Simulation summary

Compound & Space group & Functional & Formation energy [eV per atom] \\
\hline
Sr3Pt4Zn4 & I-43m & DFT-r2SCAN & -0.71 \\